{"compound": "tetragonal ScNb4Fe5", "space_group": "P4/mmm, tetragonal", "system": "[100] axis strained uniaxially by -1.2%", "method": "PBEsol+DMFT", "Sommerfeld constant [mJ/(mol K²)]": 65.61}
{"compound": "rhombohedral ordered YTe0.5S0.5", "space_group": "R3m, rhombohedral", "method": "r2SCAN+rVV10", "formation energy relative to the convex hull [meV atom⁻¹]": 15, "atomization energy per atom [eV/atom]": 5.53, "Fermi-level density of states [per eV per atom]": 0.09, "unrenormalised electronic heat capacity coefficient [mJ/(mol K²)]": 0.42, "D_calc [g cm⁻³]": 5.67, "formation enthalpy with spin-orbit coupling [eV/atom]": -1.962}
{"compound": "Mg2TiPt3", "space_group": "P4/mmm", "method": "r2SCAN", "formation energy relative to the convex hull [meV atom⁻¹]": 9, "atomization energy per atom [eV/atom]": 5.13, "Fermi-level density of states [per eV per atom]": 0.38, "unrenormalised electronic heat capacity coefficient [mJ/(mol K²)]": 5.34, "D_calc [g cm⁻³]": 12.19, "formation enthalpy with spin-orbit coupling [eV/atom]": -0.915}
{"compound": "non-crystalline SiOxNy (N/(N+O) = 0.87)", "method": "r2SCAN+rVV10", "remark": "a learned potential made the glass", "vibrational entropy at 300 K [k_B per atom]": 1.20, "zero-point vibrational energy (ZPVE) [meV atom⁻¹]": 111}
{"compound": "tetragonal Ti4Co4Si7", "space_group": "I4/mmm, tetragonal", "method": "r2SCAN", "formation energy relative to the convex hull [meV atom⁻¹]": 0.0, "atomization energy per atom [eV/atom]": 5.39, "Fermi-level density of states [per eV per atom]": 0.42, "unrenormalised electronic heat capacity coefficient [mJ/(mol K²)]": 14.8, "D_calc [g cm⁻³]": 5.50}
{"compound": "orthorhombic CaFe5P3", "space_group": "Cmcm, orthorhombic", "method": "r2SCAN", "formation energy relative to the convex hull [meV atom⁻¹]": 42, "atomization energy per atom [eV/atom]": 4.45, "Fermi-level density of states [per eV per atom]": 0.40, "unrenormalised electronic heat capacity coefficient [mJ/(mol K²)]": 8.55, "D_calc [g cm⁻³]": 5.47}
{"compound": "tetragonal Ba2MgAg4Ge3", "space_group": "P-4m2, tetragonal", "method": "r2SCAN", "formation energy relative to the convex hull [meV atom⁻¹]": 120, "atomization energy per atom [eV/atom]": 3.20, "Fermi-level density of states [per eV per atom]": 0.39, "unrenormalised electronic heat capacity coefficient [mJ/(mol K²)]": 9.2, "D_calc [g cm⁻³]": 6.67}
{"compound": "tetragonal TaNbN", "space_group": "P4/nmm, tetragonal", "method": "PBEsol+DMFT", "Sommerfeld constant [mJ/(mol K²)]": 4.323}
{"compound": "orthorhombic ordered Hf0.75Ti0.25C", "space_group": "Pmmm, orthorhombic", "method": "PBEsol+DMFT", "Sommerfeld constant [mJ/(mol K²)]": 0.668}
{"compound": "tetragonal BaRhInGe", "space_group": "P4/nmm, tetragonal", "method": "r2SCAN", "formation energy relative to the convex hull [meV atom⁻¹]": 108, "atomization energy per atom [eV/atom]": 4.09, "Fermi-level density of states [per eV per atom]": 0.26, "unrenormalised electronic heat capacity coefficient [mJ/(mol K²)]": 2.44, "D_calc [g cm⁻³]": 6.48}
{"compound": "tetragonal ordered W0.5Mo0.5Pt", "space_group": "P4/mmm, tetragonal", "system": "cell parameters taken from WMoRh2", "method": "PBEsol+DMFT", "Sommerfeld constant [mJ/(mol K²)]": 4.816}
{"compound": "non-crystalline In0.88Si0.12O1.56", "method": "r2SCAN+rVV10", "remark": "a learned potential made the glass", "vibrational entropy at 300 K [k_B per atom]": 2.60, "zero-point vibrational energy (ZPVE) [meV atom⁻¹]": 65.8}
{"compound": "triclinic NaSr2OsO6", "space_group": "P-1, triclinic", "method": "r2SCAN", "formation energy relative to the convex hull [meV atom⁻¹]": 9, "atomization energy per atom [eV/atom]": 5.15, "Fermi-level density of states [per eV per atom]": 0.37, "unrenormalised electronic heat capacity coefficient [mJ/(mol K²)]": 8.8, "D_calc [g cm⁻³]": 6.06, "formation enthalpy with spin-orbit coupling [eV/atom]": -2.174}
{"compound": "hexagonal Ho3Mn3Ga2Si", "space_group": "P-62m, hexagonal", "method": "r2SCAN", "phonon contribution to the entropy (T = 50 K) [J/(mol K)]": 35.1, "phonon contribution to the entropy (T = 100 K) [J/(mol K)]": 115.2, "phonon contribution to the entropy (T = 200 K) [J/(mol K)]": 241.2, "phonon contribution to the entropy (T = 298 K) [J/(mol K)]": 324.9, "phonon contribution to the entropy (T = 600 K) [J/(mol K)]": 477.9, "phonon contribution to the entropy (T = 1000 K) [J/(mol K)]": 591.3}
{"compound": "BaCuV2O7", "space_group": "Pnma", "method": "r2SCAN", "phonon contribution to the entropy (T = 50 K) [J/(mol K)]": 20, "phonon contribution to the entropy (T = 100 K) [J/(mol K)]": 69, "phonon contribution to the entropy (T = 200 K) [J/(mol K)]": 164, "phonon contribution to the entropy (T = 298 K) [J/(mol K)]": 240, "phonon contribution to the entropy (T = 600 K) [J/(mol K)]": 400, "phonon contribution to the entropy (T = 1000 K) [J/(mol K)]": 532}
{"compound": "orthorhombic Y2BiSbO8", "space_group": "Cmmm, orthorhombic", "method": "PBEsol", "lowest optical phonon frequency at Γ (imaginary shown as negative) [cm-1]": 70.80, "mean coefficient of linear thermal expansion at T = 300 K [10⁻⁶/K]": 3.449, "Grüneisen constant γ at 300 K": 0.659, "constant-pressure heat capacity at 300 K [J/(mol K)]": 237.6, "third-law entropy at 298.15 K [J/(mol K)]": 249.8}
{"compound": "orthorhombic ScWFe", "space_group": "Imma, orthorhombic", "method": "PBEsol+DMFT", "Sommerfeld constant [mJ/(mol K²)]": 10.746}
{"compound": "spinel CdCr2Se4", "space_group": "Fd-3m", "method": "r2SCAN", "isochoric heat capacity C_V at T = 50 K [J/(mol K)]": 49.0, "isochoric heat capacity C_V at T = 100 K [J/(mol K)]": 108.5, "isochoric heat capacity C_V at T = 200 K [J/(mol K)]": 152.6, "isochoric heat capacity C_V at T = 298 K [J/(mol K)]": 163.8, "isochoric heat capacity C_V at T = 600 K [J/(mol K)]": 171.5, "isochoric heat capacity C_V at T = 1000 K [J/(mol K)]": 173.6}
{"compound": "hexagonal CaY5In3", "space_group": "P63/mcm, hexagonal", "method": "r2SCAN", "formation energy relative to the convex hull [meV atom⁻¹]": 0.0, "atomization energy per atom [eV/atom]": 3.82, "Fermi-level density of states [per eV per atom]": 0.39, "unrenormalised electronic heat capacity coefficient [mJ/(mol K²)]": 8.37, "D_calc [g cm⁻³]": 5.34}
{"compound": "tetragonal LaMn4Al8", "space_group": "I4/mmm, tetragonal", "method": "r2SCAN", "specific heat c at T = 300 K [kJ/(kg K)]": 0.527, "electronic part of the specific heat [J/(mol K)]": 4}
{"compound": "Mg2GeS4", "space_group": "Pnma", "method": "r2SCAN", "isochoric heat capacity C_V at T = 50 K [J/(mol K)]": 28.0, "isochoric heat capacity C_V at T = 100 K [J/(mol K)]": 80.5, "isochoric heat capacity C_V at T = 200 K [J/(mol K)]": 135.8, "isochoric heat capacity C_V at T = 298 K [J/(mol K)]": 154.7, "isochoric heat capacity C_V at T = 600 K [J/(mol K)]": 169.4, "isochoric heat capacity C_V at T = 1000 K [J/(mol K)]": 172.9}
{"compound": "non-crystalline As41Ge22S37", "method": "r2SCAN+rVV10", "remark": "a learned potential made the glass", "vibrational entropy at 300 K [k_B per atom]": 4.05, "zero-point vibrational energy (ZPVE) [meV atom⁻¹]": 35.7}
{"compound": "orthorhombic Mo2Ni3Si", "space_group": "Amm2, orthorhombic", "method": "r2SCAN", "formation energy relative to the convex hull [meV atom⁻¹]": 91, "atomization energy per atom [eV/atom]": 5.24, "Fermi-level density of states [per eV per atom]": 0.71, "unrenormalised electronic heat capacity coefficient [mJ/(mol K²)]": 10.08, "D_calc [g cm⁻³]": 9.10}
{"compound": "cubic PrFe4Sb12", "space_group": "Im-3, cubic", "method": "r2SCAN", "formation energy relative to the convex hull [meV atom⁻¹]": 60, "Fermi-level density of states [per eV per atom]": 0.21, "unrenormalised electronic heat capacity coefficient [mJ/(mol K²)]": 8.5, "D_calc [g cm⁻³]": 7.84, "M_tot (excl. 4f) [μB per formula unit]": 0.00, "formation enthalpy with spin-orbit coupling [eV/atom]": -0.107}